Laboratory data

In the laboratory, S (rhombohedral, R-3, hexagonal axes, 18 atoms per cell) shows a cell volume V of 439.4 Å³.